2H-MoS2 (P63/mmc): calculated and measured properties

### Lattice constant c
| source | value | notes |
|---|---|---|
| r²SCAN+D3(BJ) | 12.34 Å | calculated |
| r²SCAN+rVV10 | 12.44 Å | calculated |
| rVV10 | 12.42 Å | calculated |
| PBE+D3(BJ) | 12.08 Å | calculated |
| rev-vdW-DF2 | 12.33 Å | calculated |
| expt. | 12.295 Å | hexagonal MoS2 type |

### Heat capacity at 300 K
| source | value | notes |
|---|---|---|
| r²SCAN+rVV10 | 62.7 J/(K mol MoS2) | calculated |
| expt. | 15.19 cal/(mol K) | heat capacity, hexagonal |
| expt. | 63.47 J/(mol K) | heat capacity, 298.15 K |
| expt. | 63.6 J/(mol K) | heat capacity, molybdenite, C7, 298.15 K |

### C33
| source | value | notes |
|---|---|---|
| r²SCAN+rVV10 | 38.5 GPa | calculated |
| expt. | 52 GPa | - |